Formula  Symmetry  Theory  Result
MgAuGa  F-43m  r²SCAN  unscreened plasma frequency 7.73 eV; Fermi velocity vF (rms) 11.0 ×10⁵ m/s; bulk resistivity × electron mean free path 9.32 ×10⁻¹⁶ Ω m²
GaSi2Te6  #15  r²SCAN+rVV10  unscreened plasma frequency 1.27 eV; Fermi velocity vF (rms) 2.21 ×10⁵ m/s; bulk resistivity × electron mean free path 71.3 ×10⁻¹⁶ Ω m²; minimum plasma frequency 0.90 eV; Drude plasma energy (maximum over directions) 1.59 eV; resistivity × MFP along the best axis 47.9 ×10⁻¹⁶ Ω m²
SrPd3Bi3 intermetallic  #176  r²SCAN+rVV10  unscreened plasma frequency 3.05 eV; Fermi velocity vF (rms) 4.04 ×10⁵ m/s; bulk resistivity × electron mean free path 22.7 ×10⁻¹⁶ Ω m²; minimum plasma frequency 2.54 eV; Drude plasma energy (maximum over directions) 3.88 eV; resistivity × MFP along the best axis 14.9 ×10⁻¹⁶ Ω m²
TiTa2S4  C2/m  r²SCAN  unscreened plasma frequency 1.46 eV; Fermi velocity vF (rms) 1.87 ×10⁵ m/s; bulk resistivity × electron mean free path 46.6 ×10⁻¹⁶ Ω m²; minimum plasma frequency 0.97 eV; Drude plasma energy (maximum over directions) 1.69 eV; resistivity × MFP along the best axis 35.7 ×10⁻¹⁶ Ω m²
Sc11Mg9Zn4 intermetallic  #65  r²SCAN  unscreened plasma frequency 2.47 eV; Fermi velocity vF (rms) 2.51 ×10⁵ m/s; bulk resistivity × electron mean free path 22.3 ×10⁻¹⁶ Ω m²; minimum plasma frequency 1.96 eV; Drude plasma energy (maximum over directions) 3.19 eV; resistivity × MFP along the best axis 14.1 ×10⁻¹⁶ Ω m²
Zr6CoZn intermetallic  #139  r²SCAN  unscreened plasma frequency 3.38 eV; Fermi velocity vF (rms) 3.33 ×10⁵ m/s; bulk resistivity × electron mean free path 15.1 ×10⁻¹⁶ Ω m²; minimum plasma frequency 2.36 eV; Drude plasma energy (maximum over directions) 3.79 eV; resistivity × MFP along the best axis 12.2 ×10⁻¹⁶ Ω m²
MgSc2Nb3N6 (magnesium scandium niobium nitride)  #12  r²SCAN  unscreened plasma frequency 3.32 eV; Fermi velocity vF (rms) 4.16 ×10⁵ m/s; bulk resistivity × electron mean free path 21.5 ×10⁻¹⁶ Ω m²; minimum plasma frequency 2.01 eV; Drude plasma energy (maximum over directions) 4.67 eV; resistivity × MFP along the best axis 12.3 ×10⁻¹⁶ Ω m²
Hf2TiNi4As4 (hafnium titanium nickel arsenide)  #6  r²SCAN  unscreened plasma frequency 1.10 eV; Fermi velocity vF (rms) 2.05 ×10⁵ m/s; bulk resistivity × electron mean free path 90.3 ×10⁻¹⁶ Ω m²; minimum plasma frequency 0.89 eV; Drude plasma energy (maximum over directions) 1.21 eV; resistivity × MFP along the best axis 70.0 ×10⁻¹⁶ Ω m²
Ba5RhAu2 intermetallic  #55  r²SCAN  unscreened plasma frequency 2.23 eV; Fermi velocity vF (rms) 3.09 ×10⁵ m/s; bulk resistivity × electron mean free path 32.5 ×10⁻¹⁶ Ω m²; minimum plasma frequency 1.89 eV; Drude plasma energy (maximum over directions) 2.43 eV; resistivity × MFP along the best axis 28.4 ×10⁻¹⁶ Ω m²
CuCoTe4 (copper cobalt telluride)  #12  r²SCAN  unscreened plasma frequency 3.75 eV; Fermi velocity vF (rms) 5.85 ×10⁵ m/s; bulk resistivity × electron mean free path 22.1 ×10⁻¹⁶ Ω m²; minimum plasma frequency 2.46 eV; Drude plasma energy (maximum over directions) 4.38 eV; resistivity × MFP along the best axis 17.1 ×10⁻¹⁶ Ω m²
Sc3Mn2Si3 (scandium manganese silicide)  #63  r²SCAN  unscreened plasma frequency 1.82 eV; Fermi velocity vF (rms) 1.85 ×10⁵ m/s; bulk resistivity × electron mean free path 29.8 ×10⁻¹⁶ Ω m²; minimum plasma frequency 1.59 eV; Drude plasma energy (maximum over directions) 2.01 eV; resistivity × MFP along the best axis 23.8 ×10⁻¹⁶ Ω m²
PrMnGe (praseodymium manganese germanide)  #129  r²SCAN  unscreened plasma frequency 0.24 eV; Fermi velocity vF (rms) 1.51 ×10⁵ m/s; minimum plasma frequency 0.21 eV; Drude plasma energy (maximum over directions) 0.25 eV
Ta3MoCr8 intermetallic  #156  r²SCAN  unscreened plasma frequency 2.82 eV; Fermi velocity vF (rms) 2.07 ×10⁵ m/s; bulk resistivity × electron mean free path 13.6 ×10⁻¹⁶ Ω m²; minimum plasma frequency 2.79 eV; Drude plasma energy (maximum over directions) 2.87 eV; resistivity × MFP along the best axis 12.6 ×10⁻¹⁶ Ω m²
Mg7Zn intermetallic  #139  r²SCAN  unscreened plasma frequency 7.75 eV; Fermi velocity vF (rms) 11.3 ×10⁵ m/s; bulk resistivity × electron mean free path 9.51 ×10⁻¹⁶ Ω m²; minimum plasma frequency 7.67 eV; Drude plasma energy (maximum over directions) 7.89 eV; resistivity × MFP along the best axis 9.35 ×10⁻¹⁶ Ω m²
ScNi2Ag  P4/mmm  r²SCAN  unscreened plasma frequency 2.81 eV; Fermi velocity vF (rms) 3.67 ×10⁵ m/s; bulk resistivity × electron mean free path 32.5 ×10⁻¹⁶ Ω m²; minimum plasma frequency 2.18 eV; Drude plasma energy (maximum over directions) 3.07 eV; resistivity × MFP along the best axis 25.9 ×10⁻¹⁶ Ω m²
Y2Ni3P (yttrium nickel phosphide)  #69  r²SCAN  unscreened plasma frequency 2.30 eV; Fermi velocity vF (rms) 2.83 ×10⁵ m/s; bulk resistivity × electron mean free path 28.2 ×10⁻¹⁶ Ω m²; minimum plasma frequency 2.06 eV; Drude plasma energy (maximum over directions) 2.47 eV; resistivity × MFP along the best axis 25.4 ×10⁻¹⁶ Ω m²
Nb5V  Cmmm  r²SCAN  unscreened plasma frequency 5.68 eV; Fermi velocity vF (rms) 4.33 ×10⁵ m/s; bulk resistivity × electron mean free path 7.04 ×10⁻¹⁶ Ω m²; minimum plasma frequency 4.91 eV; Drude plasma energy (maximum over directions) 6.61 eV; resistivity × MFP along the best axis 5.14 ×10⁻¹⁶ Ω m²
NiRu3P8 (nickel ruthenium phosphide)  #10  r²SCAN  unscreened plasma frequency 2.49 eV; Fermi velocity vF (rms) 3.24 ×10⁵ m/s; bulk resistivity × electron mean free path 31.0 ×10⁻¹⁶ Ω m²; minimum plasma frequency 1.44 eV; Drude plasma energy (maximum over directions) 3.24 eV; resistivity × MFP along the best axis 23.2 ×10⁻¹⁶ Ω m²
Sr4Pd3Au intermetallic  #25  r²SCAN  unscreened plasma frequency 3.38 eV; Fermi velocity vF (rms) 5.89 ×10⁵ m/s; bulk resistivity × electron mean free path 26.7 ×10⁻¹⁶ Ω m²; minimum plasma frequency 3.15 eV; Drude plasma energy (maximum over directions) 3.79 eV; resistivity × MFP along the best axis 23.1 ×10⁻¹⁶ Ω m²
Ca5Ga9 intermetallic  #63  r²SCAN  unscreened plasma frequency 2.47 eV; Fermi velocity vF (rms) 4.85 ×10⁵ m/s; bulk resistivity × electron mean free path 40.8 ×10⁻¹⁶ Ω m²; minimum plasma frequency 1.75 eV; Drude plasma energy (maximum over directions) 3.26 eV; resistivity × MFP along the best axis 24.9 ×10⁻¹⁶ Ω m²
BaPt2Ga  P63/mmc  r²SCAN  unscreened plasma frequency 4.61 eV; Fermi velocity vF (rms) 7.05 ×10⁵ m/s; bulk resistivity × electron mean free path 17.4 ×10⁻¹⁶ Ω m²; minimum plasma frequency 1.92 eV; Drude plasma energy (maximum over directions) 5.48 eV; resistivity × MFP along the best axis 12.6 ×10⁻¹⁶ Ω m²
Cu3GeCl2F6  #12  r²SCAN+U  unscreened plasma frequency 0.69 eV; Fermi velocity vF (rms) 1.18 ×10⁵ m/s; bulk resistivity × electron mean free path 138 ×10⁻¹⁶ Ω m²; minimum plasma frequency 0.36 eV; Drude plasma energy (maximum over directions) 0.99 eV; resistivity × MFP along the best axis 80.0 ×10⁻¹⁶ Ω m²
Ho6Zn23  Fm-3m  r²SCAN  unscreened plasma frequency 3.35 eV; Fermi velocity vF (rms) 4.88 ×10⁵ m/s; bulk resistivity × electron mean free path 22.9 ×10⁻¹⁶ Ω m²
YNb2Ge2 (yttrium niobium germanide)  #139  r²SCAN  unscreened plasma frequency 4.00 eV; Fermi velocity vF (rms) 6.21 ×10⁵ m/s; bulk resistivity × electron mean free path 20.8 ×10⁻¹⁶ Ω m²; minimum plasma frequency 2.41 eV; Drude plasma energy (maximum over directions) 4.60 eV; resistivity × MFP along the best axis 16.8 ×10⁻¹⁶ Ω m²